Calculated properties

Cu6Sn5 with Au on 5 of 12 Cu sites was studied in r2SCAN meta-GGA, where its relative formation volume ΔVf/V_elements equals -3.10 %, its formation energy (E_form) equals -0.0977 eV/atom and its energy above the convex hull of competing phases equals 0.019 eV/atom.
InRu₂Cr (R3̄m, no. 166) was studied in PBEsol+DMFT (remark: not the ground state), where its Sommerfeld coefficient γ equals 31.240 mJ/(mol K²).
AuAg₄O₄ (I4/m, no. 87) was studied in r2SCAN meta-GGA, where its energy above the convex hull equals 53 meV per atom, its E_coh equals 3.05 eV atom⁻¹, its DOS at EF equals 0.44 per eV per atom, its γ_bare equals 9.36 mJ/(mol K²), its ρ_calc equals 9.36 g/cm^3 and its ΔEf with SOC equals -0.142 eV atom⁻¹.
ordered In₀.₂Ga₀.₄Al₀.₄P (I4̄m2, no. 119) was studied in PET-OMAD-S (machine-learned potential), where its wavenumber of the lowest-lying optical phonon at the Brillouin zone centre (negative if imaginary) equals 60.01 cm⁻¹, its orientation-averaged linear thermal expansion coefficient αL(300 K) equals 3.305 ×10⁻⁶ K⁻¹, its overall Grueneisen parameter (T = 300 K) equals 0.450, its molar heat capacity at constant pressure and 300 K equals 43.34 J/(mol K) and its entropy at 298.15 K equals 53.86 J/(mol K).
Within r2SCAN meta-GGA, ScMo5 (C2/m) is found to have an energy above the convex hull of 43 meV per atom, an E_coh of 5.32 eV atom⁻¹, a DOS at EF of 0.64 per eV per atom, a γ_bare of 9.00 mJ/(mol K²) and a ρ_calc of 8.94 g/cm^3.
Within a learned potential, quasi-harmonic to first order, at constant pressure, without any electrons' part, on a structure that the potential relaxed and DFT didn't, orthorhombic VCrO₄ (Cmcm, no. 63) is found to have a constant-pressure heat capacity at 300 K from a machine-learning potential of 105.6 J/(mol K).
In₃Cu₂ (P3̄m1, no. 164) was studied in r2SCAN meta-GGA, where its energy above the convex hull equals 85 meV per atom, its E_coh equals 2.98 eV atom⁻¹, its DOS at EF equals 0.35 per eV per atom, its γ_bare equals 4.15 mJ/(mol K²) and its ρ_calc equals 8.13 g/cm^3.
Within r2SCAN meta-GGA, Cr₄GaZnS₈ (F4̄3m, no. 216) is found to have an energy above the convex hull of 17 meV per atom, an E_coh of 4.00 eV atom⁻¹, a DOS at EF of 0.35 per eV per atom, a γ_bare of 11.6 mJ/(mol K²) and a ρ_calc of 3.96 g/cm^3.
Within r2SCAN+rVV10, Sn₀.₄₆In₀.₂₇Al₀.₁₆Zn₀.₁₁Ox glass (remark: a learned potential made the glass) is found to have a vibrational entropy (300 K) of 2.38 k_B per atom and a zero-point vibrational energy of 69.0 meV per atom.
Within PBEsol+DMFT, RuIrO₄ (Cmmm, no. 65) (superlattice period 1 + 1) is found to have a Sommerfeld coefficient γ of 10.950 mJ/(mol K²).
Co₃C₂O₁₀Se₂ (C2/m, no. 12) was studied in r2SCAN+U, where its Cv(50 K) equals 53 J/(mol K), its Cv(100 K) equals 136 J/(mol K), its Cv(200 K) equals 238 J/(mol K), its Cv(298 K) equals 296 J/(mol K), its Cv(600 K) equals 371 J/(mol K) and its Cv(1000 K) equals 401 J/(mol K).
RuMnCaO₆ (P312, no. 149) was studied in r2SCAN+U, where its energy above the convex hull equals 35 meV per atom, its DOS at EF equals 0.50 per eV per atom, its γ_bare equals 10.53 mJ/(mol K²) and its ρ_calc equals 4.45 g/cm^3.
GaBiTeO₆ (P312, no. 149) was studied in r2SCAN meta-GGA, where its S_vib(50 K) equals 16.2 J/(mol K), its S_vib(100 K) equals 50.4 J/(mol K), its S_vib(200 K) equals 119.7 J/(mol K), its S_vib(298 K) equals 180.9 J/(mol K), its S_vib(600 K) equals 315.0 J/(mol K) and its S_vib(1000 K) equals 423.9 J/(mol K).
Within PET-OMAD-S (machine-learned potential), TaTiN₂ (P3̄m1, no. 164) is found to have a wavenumber of the lowest-lying optical phonon at the Brillouin zone centre (negative if imaginary) of 179.0 cm⁻¹, an orientation-averaged linear thermal expansion coefficient αL(300 K) of 6.583 ×10⁻⁶ K⁻¹, a basal-plane linear expansion coefficient α⊥ at 300 K of 7.562 ×10⁻⁶ K⁻¹, a linear thermal expansion coefficient parallel to the c axis at 300 K of 4.627 ×10⁻⁶ K⁻¹, an overall Grueneisen parameter (T = 300 K) of 1.738 and a molar heat capacity at constant pressure and 300 K of 78.60 J/(mol K).
VNbF₆ (P1̄, no. 2) was studied in r2SCAN+U, where its S_vib(50 K) equals 18.4 J/(mol K), its S_vib(100 K) equals 60.0 J/(mol K), its S_vib(200 K) equals 140.0 J/(mol K), its S_vib(298 K) equals 202.4 J/(mol K), its S_vib(600 K) equals 328.8 J/(mol K) and its S_vib(1000 K) equals 428.0 J/(mol K).
Within r2SCAN meta-GGA, Re₃La₂B₇ (Pcca, no. 54) is found to have an energy above the convex hull of 0.0 meV per atom, an E_coh of 6.68 eV atom⁻¹, a DOS at EF of 0.24 per eV per atom, a γ_bare of 6.7 mJ/(mol K²), a ρ_calc of 9.97 g/cm^3 and a ΔEf with SOC of -0.510 eV atom⁻¹.
Within r2SCAN, harmonic, Sc₆SiSe₅ (C2/m, no. 12) is found to have an upper-to-lower edge frequency ratio of the lowest phonon band gap (r2SCAN, 1 if no gap) of 1.61, a zero-point energy EZP from r2SCAN phonons of 33.9 meV per atom and a r2SCAN phonon entropy Sph(298 K) of 374 J/(mol K).
Ti₂N (P3̄m1, no. 164) (cell parameters taken from Hf₂N) was studied in PBEsol+DMFT, where its Sommerfeld coefficient γ equals 8.187 mJ/(mol K²).
Within r2SCAN meta-GGA, Be2SnSiP4 (I-4) is found to have a S_vib(50 K) of 8.8 J/(mol K), a S_vib(100 K) of 35.2 J/(mol K), a S_vib(200 K) of 98.4 J/(mol K), a S_vib(298 K) of 154.4 J/(mol K), a S_vib(600 K) of 276.0 J/(mol K) and a S_vib(1000 K) of 373.6 J/(mol K).
Na2Ca(SO4)2 (C2/c) was studied in r2SCAN meta-GGA, where its Cv(50 K) equals 51 J/(mol K), its Cv(100 K) equals 116 J/(mol K), its Cv(200 K) equals 182 J/(mol K), its Cv(298 K) equals 222 J/(mol K), its Cv(600 K) equals 282 J/(mol K) and its Cv(1000 K) equals 307 J/(mol K).
Within r2SCAN, quasi-harmonic to first order, at constant pressure, with the electrons' part, if any, Ni₁₉Ge₁₂ (C2, no. 5) is found to have a r2SCAN isobaric heat capacity at 300 K of 750 J/(mol K).
AlZn₃Sr₂Si₄ (P4̄m2, no. 115) was studied in r2SCAN meta-GGA, where its energy above the convex hull equals 48 meV per atom, its E_coh equals 3.34 eV atom⁻¹, its DOS at EF equals 0.16 per eV per atom, its γ_bare equals 3.7 mJ/(mol K²) and its ρ_calc equals 4.37 g/cm^3.
post-perovskite RhCaO₃ was studied in r2SCAN meta-GGA, where its Cv(50 K) equals 8.5 J/(mol K), its Cv(100 K) equals 33.0 J/(mol K), its Cv(200 K) equals 75.0 J/(mol K), its Cv(298 K) equals 96.5 J/(mol K), its Cv(600 K) equals 116.5 J/(mol K) and its Cv(1000 K) equals 121.5 J/(mol K).
Within r2SCAN meta-GGA, TbAu2Al2 (P4/nmm) (remark: 4f levels left out) is found to have an energy above the convex hull of 0.0 meV per atom, a DOS at EF of 0.40 per eV per atom, a γ_bare of 4.75 mJ/(mol K²), a ρ_calc of 10.35 g/cm^3 and a ΔEf with SOC of -0.796 eV atom⁻¹.